{"compound": "2H delafossite silver aluminate", "method": "r²SCAN", "magnetic moment per formula unit [μB]": 0.00}
{"compound": "Fe3Co4Ge2", "space_group": "P-3m1", "method": "PBEsol+SOC", "magnetic moment [μB per formula unit]": 12.45}
{"compound": "CaTi2O4-type magnesium chromite", "method": "r²SCAN+U", "total moment μ_tot [μB per formula unit]": 0.00}
{"compound": "SrGe (strontium monogermanide)", "space_group": "P212121, No. 19", "method": "PBEsol", "total spin moment [μB per formula unit]": 0.00}
{"compound": "CoFe", "space_group": "R-3m, No. 166", "method": "PBE", "net moment per formula unit [μB]": 3.90}
{"compound": "TlMgAlBr7", "space_group": "P-3, No. 147", "method": "r²SCAN+rVV10", "magnetic moment [μB per formula unit]": 0.00}
{"compound": "FeTe2O5Br", "space_group": "P21/c, No. 14", "method": "BLYP", "remark": "it relaxed far from the starting structure; in its own antiferromagnetic order", "total magnetic moment per formula unit [μB]": 0.00}
{"compound": "CuAlF6", "space_group": "R-3", "method": "r²SCAN+rVV10", "net magnetic moment [μB/formula unit]": 2.0}
{"compound": "MgVP2", "space_group": "P63/mmc, No. 194", "method": "PBE", "remark": "another spin order may be lower", "magnetic moment per formula unit [μB]": 0.71}
{"compound": "BaAg2SnSe4", "space_group": "I222", "method": "r²SCAN", "total spin moment per formula unit [μB]": 0.00}
{"compound": "Ho4Si2As3", "space_group": "P-3m1, No. 164", "method": "r²SCAN", "remark": "4f moments left out", "net magnetic moment [μB per formula unit]": 0.00}
{"compound": "CuVOF5", "space_group": "P4", "method": "r²SCAN+U+rVV10", "total moment μ_tot [μB per formula unit]": 0.00}
{"compound": "Nb7Fe6B8", "space_group": "P6/m, No. 175", "method": "r²SCAN", "net moment [μB/formula unit]": 0.00}
{"compound": "CsVWO6", "space_group": "Imma, No. 74", "method": "r²SCAN", "net moment per formula unit [μB]": 0.00}
{"compound": "Ca2Co2Ni15", "space_group": "R-3m", "method": "r²SCAN", "total magnetic moment per formula unit [μ_B]": 12.81}
{"compound": "NbPdSi", "space_group": "Pnma, No. 62", "method": "r²SCAN", "magnetic moment [μB/formula unit]": 0.00}
{"compound": "Ni2FeGe", "space_group": "P4/mmm, No. 123", "method": "r²SCAN", "magnetic moment [μB per formula unit]": 0.00}
{"compound": "Cs3LiF4", "space_group": "R-3c, No. 167", "method": "r²SCAN+rVV10", "magnetic moment per formula unit [μB]": 0.00}
{"compound": "La4Cu3MoO12", "space_group": "R3m, No. 160", "method": "r²SCAN", "remark": "the magnetic order is undecided", "total magnetic moment per formula unit [μB]": 1.0}
{"compound": "In3AlSeS5", "space_group": "P31", "method": "HSE06", "total spin moment [μB/formula unit]": 0.00}
{"compound": "Li2Pt3B", "space_group": "P4332, No. 212", "method": "r²SCAN", "magnetic moment per formula unit [μB]": 0.00}
{"compound": "Cu2CdSiSe4", "space_group": "P-42m, No. 111", "method": "r²SCAN", "total spin moment [μB/formula unit]": 0.00}
{"compound": "Cs2Pt3Ge3", "space_group": "Cmcm, No. 63", "method": "r²SCAN", "net moment per formula unit [μB]": 0.00}
{"compound": "MnFeNiO4", "space_group": "Imma, No. 74", "method": "PBE+U", "net magnetic moment [μB per formula unit]": 1.00}
{"compound": "Na2AuSb", "space_group": "Cmcm, No. 63", "method": "r²SCAN+rVV10", "magnetic moment [μB/formula unit]": 0.00}
{"compound": "Ni3GeS5", "space_group": "Pbca, No. 61", "method": "r²SCAN+rVV10", "remark": "the magnetic order is undecided", "magnetic moment [μB/formula unit]": 2.00}
{"compound": "Tl4SiO4 (thallium orthosilicate)", "space_group": "I41/a, No. 88", "method": "HSE06", "net moment [μB/formula unit]": 0.00}
{"compound": "TiNb3Re2B4", "space_group": "Pmm2", "method": "r²SCAN", "magnetic moment [μB/formula unit]": 0.00}
{"compound": "Ba2NiN2", "space_group": "Fmmm, No. 69", "method": "LDA", "net magnetic moment [μB/formula unit]": 0.00}
{"compound": "LuAl2Si2", "space_group": "P-3m1", "method": "r²SCAN", "magnetic moment [μB per formula unit]": 0.00}
{"compound": "Sr3Ge2Se7", "space_group": "P21/c", "method": "r²SCAN+rVV10", "magnetic moment [μB per formula unit]": 0.00}
{"compound": "LaAsS", "space_group": "Pnma, No. 62", "method": "r²SCAN+rVV10", "magnetic moment per formula unit [μB]": 0.00}